DFT results

Compound & Space group & Functional & Remark & Result \\
\hline
Mn5Co2Al & Pmn21 & DFT-r2SCAN & - & maximum spin polarization of the current over all directions 82 %; maximum altermagnetic spin splitting 0.47 eV; average AM spin splitting 0.044 eV; E(lowest non-altermagnetic order) − E(lowest altermagnetic order) 52.2 meV per magnetic atom \\
CeFeInCl6 & P42nm & r2SCAN+U & not an altermagnet, but too close in energy to one to be ranked & maximum spin polarization of the current over all directions 0.00 %; maximum altermagnetic spin splitting 0.00 eV; average AM spin splitting 0.000 eV \\